r2SCAN meta-GGA run on CeRhGe3 (cerium rhodium germanide) (space group I4mm) finished: rhodium electric field gradient (V_zz) = -3.52 ×10²¹ V/m², Rh-site field-gradient asymmetry parameter = 0.00
r2SCAN meta-GGA run on Y3WC3 (space group Cmcm) finished: tungsten electric field gradient (V_zz) = 53.8 ×10²¹ V/m², W-site field-gradient asymmetry parameter = 0.76
r2SCAN meta-GGA run on Sr2Pd5As4 (strontium palladium arsenide) (space group Fmmm) finished: strontium electric field gradient (V_zz) = 3.95 ×10²¹ V/m², Sr-site field-gradient asymmetry parameter = 0.27, magnitude of the Sr quadrupole coupling constant = 29.2 MHz, highest ν_NQR(Sr) = 4.83 MHz, arsenic electric field gradient (V_zz) = -5.60 ×10²¹ V/m², As-site field-gradient asymmetry parameter = 0.92
r2SCAN meta-GGA run on NiRh2Se4 (space group C2/m) finished: nickel electric field gradient (V_zz) = -2.59 ×10²¹ V/m², Ni-site field-gradient asymmetry parameter = 0.41, magnitude of the Ni quadrupole coupling constant = 10.1 MHz, highest ν_NQR(Ni) = 5.21 MHz, rhodium electric field gradient (V_zz) = 1.92 ×10²¹ V/m², Rh-site field-gradient asymmetry parameter = 0.97
r2SCAN+rVV10 run on intermetallic Ba2PtBi5 (space group I4mm) finished: barium electric field gradient (V_zz) = 3.97 ×10²¹ V/m², Ba-site field-gradient asymmetry parameter = 0.39, magnitude of the Ba quadrupole coupling constant = 22.7 MHz, highest ν_NQR(Ba) = 11.6 MHz
r2SCAN+rVV10 run on C16H14ClNO4 (space group P-1) finished: nitrogen electric field gradient (V_zz) = -8.95 ×10²¹ V/m², N-site field-gradient asymmetry parameter = 0.20, magnitude of the N quadrupole coupling constant = 4.43 MHz, highest ν_NQR(N) = 3.54 MHz, chlorine electric field gradient (V_zz) = 35.4 ×10²¹ V/m², Cl-site field-gradient asymmetry parameter = 0.27
r2SCAN meta-GGA run on KO4H4F (space group Pbca) finished: potassium electric field gradient (V_zz) = 0.75 ×10²¹ V/m², K-site field-gradient asymmetry parameter = 0.40, magnitude of the K quadrupole coupling constant = 1.10 MHz, highest ν_NQR(K) = 0.564 MHz, fluorine electric field gradient (V_zz) = -4.34 ×10²¹ V/m², F-site field-gradient asymmetry parameter = 0.85
r2SCAN meta-GGA run on HgBeSe2 (mercury beryllium selenide) (space group P-4m2) finished: beryllium electric field gradient (V_zz) = 0.184 ×10²¹ V/m², Be-site field-gradient asymmetry parameter = 0.00, magnitude of the Be quadrupole coupling constant = 0.235 MHz, highest ν_NQR(Be) = 0.118 MHz, selenium electric field gradient (V_zz) = 5.26 ×10²¹ V/m²